Computed values

We ran r²SCAN+rVV10 shifted to the HSE06 gap on C12H15N3S in P-1 and found that its refractive index extrapolated to infinite wavelength is 1.79, its high-frequency dielectric constant ε∞ is 3.20, its n at 589 nm is 1.84, its long-wavelength birefringence is 0.260, its optical anisotropy Δn (589 nm) is 0.303 and its Abbe value is 21.

We ran r²SCAN shifted to the HSE06 gap on BaPu(BO3)2 in R-3 and found that its refractive index extrapolated to infinite wavelength is 1.81, its high-frequency dielectric constant ε∞ is 3.26, its n at 589 nm is 1.85, its long-wavelength birefringence is 0.112, its optical anisotropy Δn (589 nm) is 0.136 and its Abbe value is 22.